Be₃Nb (space group #166) by r2SCAN => shear modulus G 136 GPa, elastic modulus (E) 317 GPa, Poisson ratio 0.17, density 4.74 g/cm3, incompressibility K 159 GPa, A_U 0.05; vs expt.: density 4.726 g/cm³ (X-ray density)
C49 zirconium disilicide, at 9 GPa by PBEsol => minimum optical phonon frequency ω_min at the Γ point (imaginary modes negative) 174.5 1/cm
Au₃Zr₂Ag (space group #123) by PBEsol => minimum optical phonon frequency ω_min at the Γ point (imaginary modes negative) 60.07 1/cm
Fm-3m Li2Se(110) on I-42d CuInSe2(110) by r2SCAN+rVV10 with HSE06 band edges => valence band offset ΔE_v (positive if lower in CuInSe₂) -1.04 eV, conduction band offset ΔE_c (positive if lower in CuInSe₂) 1.90 eV
SrAl2(P2O7)2 (space group P-1) by r2SCAN => pressure derivative of the band gap 74.5 meV/GPa, calculated band-gap deformation potential dE_g/d ln V -6.54 eV, calculated direct-gap volume deformation potential a_V -7.33 eV, incompressibility K 87.8 GPa
PtSi₃As₂ (space group #1), at 600 K by r2SCAN => lattice contribution to the thermal conductivity along a within one grain of size 100 nm 5.3 W m⁻¹ K⁻¹, κ_L along b in a single 100 nm grain 5.7 W m⁻¹ K⁻¹, lattice contribution to the thermal conductivity along c within one grain of size 100 nm 5.3 W m⁻¹ K⁻¹
ZnP4 (space group P21/c) by r2SCAN => magnetization M 0.0 μB per atom
Ta₂Co₃Se₈ (space group #55) by r2SCAN => total spin moment M_spin with spin–orbit coupling (SOC) 2.99 μB per formula unit
ordered Hf₀.₈Ti₀.₂Zn (space group #123) by r2SCAN (remark: metallic, and in good metals electrons carry most of the heat) => ratio of bulk to shear moduli (K/G) 2.25, longitudinal sound velocity 4.32 km s⁻¹, transverse acoustic velocity 2.28 km s⁻¹, average sound velocity 2.55 km s⁻¹, Debye characteristic temperature 294 K, theoretical minimum κ_L 0.74 W m⁻¹ K⁻¹
ordered Zr₀.₅Ti₀.₅I₃ (space group #12) by r2SCAN+U+rVV10 => mean-field critical temperature 203 K, Weiss temperature θ_W -203 K, energy span of the magnon dispersion 52 meV, highest magnon speed 54 km s⁻¹
KErW2O8 (space group C2/c), (001) surface, ending in O over O, O and O, from the bulk band edges by r2SCAN (remark: 4f levels left out) => valence band maximum below the vacuum level 7.8 eV
TaBa₃RbO₆ (space group #167) by r2SCAN => energy above the convex hull 0.0 meV per atom, atomisation energy per atom 5.79 eV per atom, density 6.53 g/cm3, spin-orbit-corrected formation energy per atom -2.891 eV per atom